DFT results

- orthorhombic AgLi2O2 (space group #71), bands: r2scan: constrained RPA (on r²SCAN's bands without spin) cRPA Hubbard U for the frontier d bands 2.8 eV, U/W for the frontier d manifold in the constrained random-phase approximation 2.49, ratio (cost of electron transfer between two ions)/(orbital broadening by hopping) 3.69